Computed values

Q: What does r²SCAN shifted to the HSE06 gap give for SrCuTe2O6 [C2/c, #15]?
A: The threshold energy for direct absorption of 1 per micrometer is 3.79 eV, the calculated E_onset − Eg is 0.00 eV, the threshold energy for direct absorption of 10 per micrometer is 3.80 eV, the α at 589 nm (direct transitions only) is 0.00 per μm and the photovoltaic efficiency limit of a 0.5 μm film from direct optical transitions is 0.2 %.

Q: What does r²SCAN shifted to the HSE06 gap give for Ca3GeO4Cl2 [Pnma, #62]?
A: The threshold energy for direct absorption of 1 per micrometer is 6.19 eV, the calculated E_onset − Eg is 0.28 eV, the threshold energy for direct absorption of 10 per micrometer is 6.83 eV, the α at 589 nm (direct transitions only) is 0.00 per μm and the photovoltaic efficiency limit of a 0.5 μm film from direct optical transitions is 0.0 %.

Q: What does r²SCAN shifted to the HSE06 gap give for orthorhombic YP5O14?
A: The threshold energy for direct absorption of 1 per micrometer is 8.27 eV, the calculated E_onset − Eg is 0.58 eV, the threshold energy for direct absorption of 10 per micrometer is 8.76 eV, the α at 589 nm (direct transitions only) is 0.00 per μm and the photovoltaic efficiency limit of a 0.5 μm film from direct optical transitions is 0.0 %.

Q: What does r²SCAN shifted to the HSE06 gap give for AlNaP2S6 [Fdd2, #43]?
A: The threshold energy for direct absorption of 1 per micrometer is 4.20 eV, the calculated E_onset − Eg is 0.49 eV, the threshold energy for direct absorption of 10 per micrometer is 4.63 eV, the α at 589 nm (direct transitions only) is 0.00 per μm and the photovoltaic efficiency limit of a 0.5 μm film from direct optical transitions is 0.0 %.

Task: estimate the r²SCAN+rVV10 shifted to the HSE06 gap result for C14H14N4S4 [C2/c, #15].
Answer: threshold energy for direct absorption of 1 per micrometer 4.26 eV, calculated E_onset − Eg 0.01 eV, threshold energy for direct absorption of 10 per micrometer 4.40 eV, α at 589 nm (direct transitions only) 0.00 per μm and photovoltaic efficiency limit of a 0.5 μm film from direct optical transitions 0.0 %

Q: What does r²SCAN+rVV10 shifted to the HSE06 gap give for Cs2GdScS4 [P-3m1]?
A: The threshold energy for direct absorption of 1 per micrometer is 3.43 eV, the calculated E_onset − Eg is 0.56 eV, the threshold energy for direct absorption of 10 per micrometer is 3.55 eV, the α at 589 nm (direct transitions only) is 0.00 per μm and the photovoltaic efficiency limit of a 0.5 μm film from direct optical transitions is 1.8 %.

Q: What does r²SCAN shifted to the HSE06 gap give for NdBaNaGe3O9 [P212121, #19] (remark: 4f levels left out)?
A: The threshold energy for direct absorption of 1 per micrometer is 5.59 eV, the calculated E_onset − Eg is 0.18 eV, the threshold energy for direct absorption of 10 per micrometer is 6.36 eV, the α at 589 nm (direct transitions only) is 0.00 per μm and the photovoltaic efficiency limit of a 0.5 μm film from direct optical transitions is 0.0 %.

Q: What does r²SCAN shifted to the HSE06 gap give for GaYRb2Si4O12 [C2/c, #15]?
A: The threshold energy for direct absorption of 1 per micrometer is 6.79 eV, the calculated E_onset − Eg is 0.79 eV, the threshold energy for direct absorption of 10 per micrometer is 7.87 eV, the α at 589 nm (direct transitions only) is 0.00 per μm and the photovoltaic efficiency limit of a 0.5 μm film from direct optical transitions is 0.0 %.

Q: What does r²SCAN shifted to the HSE06 gap give for LaOBr [P4/nmm]?
A: The threshold energy for direct absorption of 1 per micrometer is 5.95 eV, the calculated E_onset − Eg is 0.65 eV, the threshold energy for direct absorption of 10 per micrometer is 6.23 eV, the α at 589 nm (direct transitions only) is 0.00 per μm and the photovoltaic efficiency limit of a 0.5 μm film from direct optical transitions is 0.0 %.

Task: estimate the r²SCAN shifted to the HSE06 gap result for TiSnP2O8 [P21/m, #11].
Answer: threshold energy for direct absorption of 1 per micrometer 3.16 eV, calculated E_onset − Eg 0.08 eV, threshold energy for direct absorption of 10 per micrometer 3.22 eV, α at 589 nm (direct transitions only) 0.00 per μm and photovoltaic efficiency limit of a 0.5 μm film from direct optical transitions 3.0 %

Q: What does r²SCAN shifted to the HSE06 gap give for PdRaPoO6 [P312, #149]?
A: The threshold energy for direct absorption of 1 per micrometer is 3.31 eV, the calculated E_onset − Eg is 0.34 eV, the threshold energy for direct absorption of 10 per micrometer is 3.54 eV, the α at 589 nm (direct transitions only) is 0.00 per μm and the photovoltaic efficiency limit of a 0.5 μm film from direct optical transitions is 2.5 %.

Task: estimate the r²SCAN shifted to the HSE06 gap result for ScNaP2S6 [Fdd2, #43].
Answer: threshold energy for direct absorption of 1 per micrometer 3.82 eV, calculated E_onset − Eg 0.06 eV, threshold energy for direct absorption of 10 per micrometer 3.88 eV, α at 589 nm (direct transitions only) 0.00 per μm and photovoltaic efficiency limit of a 0.5 μm film from direct optical transitions 0.2 %

Q: What does r²SCAN shifted to the HSE06 gap give for Cs2LiCr(CN)6 [P21/c]?
A: The threshold energy for direct absorption of 1 per micrometer is 4.86 eV, the calculated E_onset − Eg is 0.18 eV, the threshold energy for direct absorption of 10 per micrometer is 5.90 eV, the α at 589 nm (direct transitions only) is 0.00 per μm and the photovoltaic efficiency limit of a 0.5 μm film from direct optical transitions is 0.0 %.

Task: estimate the r²SCAN shifted to the HSE06 gap result for ZnSr2Ge2OS6 [P-421m, #113].
Answer: threshold energy for direct absorption of 1 per micrometer 3.73 eV, calculated E_onset − Eg 0.14 eV, threshold energy for direct absorption of 10 per micrometer 4.49 eV, α at 589 nm (direct transitions only) 0.00 per μm and photovoltaic efficiency limit of a 0.5 μm film from direct optical transitions 0.5 %

Task: estimate the r²SCAN+U shifted to the HSE06 gap result for LuCeLi2F8 [I-4, #82].
Answer: threshold energy for direct absorption of 1 per micrometer 6.94 eV, calculated E_onset − Eg 2.07 eV, threshold energy for direct absorption of 10 per micrometer 6.99 eV, α at 589 nm (direct transitions only) 0.00 per μm and photovoltaic efficiency limit of a 0.5 μm film from direct optical transitions 0.0 %

Q: What does r²SCAN shifted to the HSE06 gap give for TiAgLi2F8 [Cmmm, #65]?
A: The threshold energy for direct absorption of 1 per micrometer is 3.04 eV, the calculated E_onset − Eg is 0.03 eV, the threshold energy for direct absorption of 10 per micrometer is 3.04 eV, the α at 589 nm (direct transitions only) is 0.00 per μm and the photovoltaic efficiency limit of a 0.5 μm film from direct optical transitions is 2.2 %.

Q: What does r²SCAN shifted to the HSE06 gap give for Sr2LiB5O10 [P21/m, #11]?
A: The threshold energy for direct absorption of 1 per micrometer is 7.61 eV, the calculated E_onset − Eg is 0.59 eV, the threshold energy for direct absorption of 10 per micrometer is 8.28 eV, the α at 589 nm (direct transitions only) is 0.00 per μm and the photovoltaic efficiency limit of a 0.5 μm film from direct optical transitions is 0.0 %.

Task: estimate the r²SCAN shifted to the HSE06 gap result for Cu3PO4F3 [R3, #146].
Answer: threshold energy for direct absorption of 1 per micrometer 4.03 eV, calculated E_onset − Eg 0.00 eV, threshold energy for direct absorption of 10 per micrometer 4.08 eV, α at 589 nm (direct transitions only) 0.00 per μm and photovoltaic efficiency limit of a 0.5 μm film from direct optical transitions 0.0 %

Q: What does r²SCAN+rVV10 shifted to the HSE06 gap give for Na4Ge2Se5 [P-1, #2]?
A: The threshold energy for direct absorption of 1 per micrometer is 2.82 eV, the calculated E_onset − Eg is 0.11 eV, the threshold energy for direct absorption of 10 per micrometer is 3.04 eV, the α at 589 nm (direct transitions only) is 0.00 per μm and the photovoltaic efficiency limit of a 0.5 μm film from direct optical transitions is 6.4 %.

Q: What does r²SCAN+U shifted to the HSE06 gap give for CoLi2F5 [C2/c, #15]?
A: The threshold energy for direct absorption of 1 per micrometer is 4.30 eV, the calculated E_onset − Eg is 0.08 eV, the threshold energy for direct absorption of 10 per micrometer is 5.02 eV, the α at 589 nm (direct transitions only) is 0.00 per μm and the photovoltaic efficiency limit of a 0.5 μm film from direct optical transitions is 0.0 %.

Task: estimate the r²SCAN shifted to the HSE06 gap result for Ra3Si6O9N4 [P3, #143].
Answer: threshold energy for direct absorption of 1 per micrometer 6.73 eV, calculated E_onset − Eg 1.06 eV, threshold energy for direct absorption of 10 per micrometer 7.39 eV, α at 589 nm (direct transitions only) 0.00 per μm and photovoltaic efficiency limit of a 0.5 μm film from direct optical transitions 0.0 %

Q: What does r²SCAN shifted to the HSE06 gap give for TiZr2Pb3O9 [P3m1, #156]?
A: The threshold energy for direct absorption of 1 per micrometer is 4.02 eV, the calculated E_onset − Eg is 0.01 eV, the threshold energy for direct absorption of 10 per micrometer is 4.48 eV, the α at 589 nm (direct transitions only) is 0.00 per μm and the photovoltaic efficiency limit of a 0.5 μm film from direct optical transitions is 0.0 %.

Q: What does r²SCAN shifted to the HSE06 gap give for Sn2CaCs3F9 [P-3m1, #164]?
A: The threshold energy for direct absorption of 1 per micrometer is 4.32 eV, the calculated E_onset − Eg is 0.21 eV, the threshold energy for direct absorption of 10 per micrometer is 4.35 eV, the α at 589 nm (direct transitions only) is 0.00 per μm and the photovoltaic efficiency limit of a 0.5 μm film from direct optical transitions is 0.0 %.

Q: What does r²SCAN shifted to the HSE06 gap give for Na2KPO2S2 [C2, #5]?
A: The threshold energy for direct absorption of 1 per micrometer is 5.24 eV, the calculated E_onset − Eg is 0.61 eV, the threshold energy for direct absorption of 10 per micrometer is 6.00 eV, the α at 589 nm (direct transitions only) is 0.00 per μm and the photovoltaic efficiency limit of a 0.5 μm film from direct optical transitions is 0.0 %.

Q: What does r²SCAN shifted to the HSE06 gap give for PuAgLiF6 [P-31c, #163]?
A: The threshold energy for direct absorption of 1 per micrometer is 3.11 eV, the calculated E_onset − Eg is 0.02 eV, the threshold energy for direct absorption of 10 per micrometer is 3.31 eV, the α at 589 nm (direct transitions only) is 0.00 per μm and the photovoltaic efficiency limit of a 0.5 μm film from direct optical transitions is 3.3 %.

Q: What does r²SCAN+rVV10 shifted to the HSE06 gap give for AlBr3 [C2/m, #12]?
A: The threshold energy for direct absorption of 1 per micrometer is 5.25 eV, the calculated E_onset − Eg is 0.48 eV, the threshold energy for direct absorption of 10 per micrometer is 5.55 eV, the α at 589 nm (direct transitions only) is 0.00 per μm and the photovoltaic efficiency limit of a 0.5 μm film from direct optical transitions is 0.0 %.

Task: estimate the r²SCAN shifted to the HSE06 gap + spin-orbit coupling result for BiYGeO5 [Pbca, #61].
Answer: threshold energy for direct absorption of 1 per micrometer 4.67 eV, calculated E_onset − Eg 0.14 eV, threshold energy for direct absorption of 10 per micrometer 4.82 eV, α at 589 nm (direct transitions only) 0.00 per μm and photovoltaic efficiency limit of a 0.5 μm film from direct optical transitions 0.0 %